Computed values

Task: estimate the r²SCAN+U result for VPoCl₆ (space group R3).
Answer: formation energy -1.1 eV per atom

Task: estimate the r²SCAN result for TiIrBe₂ intermetallic (space group Fm-3m).
Answer: formation energy -0.6 eV per atom

Task: estimate the r²SCAN result for LiSr2PdH6 (space group P4/mmm) (no spin).
Answer: formation energy -0.6 eV per atom

Q: What does r²SCAN give for CaTiN₂ (calcium titanium nitride) (space group I-42d)?
A: The formation energy is -1.6 eV per atom.

Q: What does PBEsol give for TaSiC₂ (space group R-3m)?
A: The formation energy is 0.1 eV per atom.

Q: What does MACE-MPA-0 (machine-learned potential) give for GeNiSi (space group F-43m)?
A: The formation energy is -0.2 eV per atom.

Task: estimate the LDA result for 1T-NiTe₂ (space group P-3m1) (remark: doubtful: it includes the strain energy of another functional's geometry).
Answer: formation energy -0.2 eV per atom
Experimentally, it has a formation enthalpy of -21 kcal/mol, or -0.304 eV/atom (298 K).

Q: What does r²SCAN+U give for Mn2Ga2O7 (space group Fd-3m)?
A: The formation energy is -1.8 eV per atom.

Q: What does r²SCAN give for TaNb intermetallic (space group Pm-3m)?
A: The formation energy is 0.0 eV per atom.

Task: estimate the r²SCAN+U result for CoFeVO5 (space group P-1).
Answer: formation energy -1.9 eV per atom

Q: What does PBE give for SrPdSi₃ (strontium palladium silicide) (space group I4mm)?
A: The formation energy is -0.5 eV per atom.

Task: estimate the r²SCAN result for PdAgSnSb (palladium silver tin antimonide) (space group P3m1).
Answer: formation energy -0.2 eV per atom